{"formula": "C12H2AgBr2N4", "sg": "P-1", "case": "mobile holes (h⁺)", "xc": "r²SCAN + SOC", "remark": "The undoped crystal's own electrons and holes change the coefficient by 10 μV/K or more up to 10¹⁸ per cm³ at 300 K, up to 10²⁰ at 600 K and up to 10²⁰ at 900 K, and the second set's often at heavier doping and lower temperature too. Those values hang on the gap, and on giving electrons and holes the same relaxation time. r2SCAN usually makes a gap too narrow. HSE06 gives these bands a gap of 0.55 eV", "Seebeck coefficient at 300 K (doping 1e+18 per cm³) [μV/K]": 518, "Seebeck coefficient at 300 K (doping 1e+19 per cm³) [μV/K]": 452, "Seebeck coefficient at 300 K (doping 1e+20 per cm³) [μV/K]": 258, "Seebeck coefficient at 300 K (doping 1e+21 per cm³) [μV/K]": 69}